Simulation summary

kesterite-type Cu$_{2}$NiS$_{4}$Sn was studied in PBEsol, where its mean atomic volume equals 18.4 Å3/atom.
Within r2SCAN, Ca$_{2}$Lu$_{3}$N$_{4}$ (R-3m) is found to have a mean atomic volume of 16.4 Å3/atom.
Ba$_{2}$Sb (Fm-3m) was studied in r2SCAN+rVV10, where its mean atomic volume equals 46.0 Å3/atom.
Within r2SCAN, Ba$_{2}$MgSb$_{2}$ (P-3m1) is found to have a mean atomic volume of 39.5 Å3/atom.